{"compound": "HfTiVN3", "space_group": "P-3m1, #164", "method": "DFT (PBEsol)", "unit cell volume (12 atoms) [Å³]": 116.5, "volume per atom [Å³]": 9.710}
{"compound": "Ga2SnTe", "space_group": "I-42d, #122", "method": "PET-OMat-S (machine-learned potential)", "cell volume [Å³]": 502.9, "number of atoms in the cell": 16, "volume per atom [Å³]": 31.43}
{"compound": "Mg3Y3CuZn2", "space_group": "P-62m, #189", "method": "DFT (PBEsol)", "unit cell volume (Z = 1) [Å³]": 194.2, "volume per atom [Å³]": 21.58}
{"compound": "Cs2AuCuO4", "space_group": "Amm2, #38", "method": "SevenNet-0 (machine-learned potential)", "volume of the unit cell [Å³]": 389.1, "number of atoms in the cell": 16}
{"compound": "Cu2TeSe6", "space_group": "P-31m, #162", "method": "TM", "volume of the conventional unit cell (Z = 1) [Å³]": 181.5, "volume per atom [Å³]": 20.17}
{"compound": "Th(PO4)F", "space_group": "Pnma, #62", "method": "r2SCAN meta-GGA", "volume of the unit cell (28 atoms) [Å³]": 406.6, "volume per atom [Å³]": 14.52}
{"compound": "BaLa2Te4", "space_group": "Pnma", "method": "r2SCAN+rVV10", "cell volume V (28 atoms) [Å³]": 1050, "volume per atom [Å³]": 37.51}
{"compound": "La4BiAs2Te", "space_group": "P-1", "method": "r2SCAN meta-GGA", "unit-cell volume [Å³]": 520.7, "number of formula units Z": 2, "volume per atom [Å³]": 32.54}
{"compound": "Y4CoGa12", "space_group": "Im-3m, #229", "method": "r2SCAN meta-GGA", "unit-cell volume (Z = 2) [Å³]": 617.4}
{"compound": "In2TaSe2", "space_group": "R3m, #160", "method": "rev-vdW-DF2", "unit cell volume (hexagonal axes, Z = 3) [Å³]": 367.7, "volume per atom [Å³]": 24.51}
{"compound": "FeCoB2", "space_group": "Pmn21", "method": "DFT (PBE)", "volume of the unit cell (Z = 2) [Å³]": 62.92, "volume per atom [Å³]": 7.865}
{"compound": "Ca6Ni3Pd2Rh", "space_group": "Immm, #71", "method": "r2SCAN+rVV10", "volume of the conventional unit cell [Å³]": 478.3, "number of atoms in the cell": 24}
{"compound": "CsSe3S3", "space_group": "P-1, #2", "method": "r2SCAN+rVV10", "unit cell volume (28 atoms) [Å³]": 870.2}
{"compound": "Ag2AlGaS4", "space_group": "I-4", "method": "r2SCAN+rVV10", "unit-cell volume (16 atoms) [Å³]": 336.8}
{"compound": "Pt5PbP", "space_group": "P4/mmm, #123", "method": "r2SCAN meta-GGA", "unit-cell volume [Å³]": 115.2, "number of atoms in the cell": 7}
{"compound": "Mg3HfCu8", "space_group": "P3m1, #156", "method": "revTPSS", "unit-cell volume [Å³]": 167.0, "number of atoms in the cell": 12}